| compound | symmetry | functional | absorptive part ε2 of the interband dielectric function averaged from 800 to 2500 nm |
|---|---|---|---|
| CaYAg4 | Cmmm | r2SCAN | 18 |
| DyAlGe | Cmcm | r2SCAN | 24 |
| MgTaSn | P4/nmm | r2SCAN | 14 |
| ScCu6Au6 | Immm | r2SCAN | 52 |
| Pt6Cu5Au | Immm | r2SCAN | 40 |
| Hf3In4 | P4/mbm | r2SCAN | 44 |
| V4MoSn | P4/mmm | r2SCAN | 46 |
| Ca2Sc2Bi2P | I4/mmm | r2SCAN+rVV10 | 7.6 |
| YZrSi | P4/nmm | r2SCAN | 24 |
| NiCuGa2 | Pnma | r2SCAN | 25 |
| TiAl3-type Pd3In | - | r2SCAN | 23 |
| ZrNbTe3 | C2/m | r2SCAN+rVV10 | 11 |
| La2Pt4AuSb3 | P-4m2 | r2SCAN | 27 |
| Ti3Ni3Pd | P63/m | r2SCAN | 37 |
| Sr12Ag6Al | Im-3 | r2SCAN | 35 |
| Ti3InC2 MAX phase | - | r2SCAN | 24 |
| SrY4Zn5 | P4/mmm | r2SCAN | 23 |
| TiMoP | P-62m | r2SCAN | 26 |
| MnNi3 | Pmmm | r2SCAN | 29 |
| TiIrGe | Pnma | r2SCAN | 25 |
| FeRhPt | Cmcm | r2SCAN | 57 |
| La2ZnBi4 | P-4m2 | r2SCAN+rVV10 | 15 |
| MgRuSi | P4/nmm | r2SCAN | 16 |
| LaHfCo | P4/nmm | r2SCAN | 21 |